DFT results

When CoPt2RhO5 in Imm2 (gap: HSE06, wavelength: 365, period: 100, width: 30, height: 150) is calculated with r2SCAN+U, with independent particles, the optical constant n of the film at a wavelength of 365 nm is 2.11 and the extinction coefficient κ of the film at a wavelength of 365 nm is 1.14.